Calculated properties

According to CHGNet 0.3.0 (machine-learned potential), tetragonal ScTaO$_{4}$ (scandium tantalate) (#115) has a cell volume V (6 atoms) of 65.01 Å³.
According to HSE06+D3, gamma-indium monoselenide has a cell volume V (hexagonal axes, Z = 6) of 337.3 Å³.
At the LDA level, Ti6C5N (C2/m) shows a cell volume V of 229.5 Å³ and a number of atoms in the cell of 24.
According to GGA-PBE, NaCl-type scandium arsenide has a cell volume V (Z = 4) of 164.8 Å³ and a volume per atom of 20.60 Å³.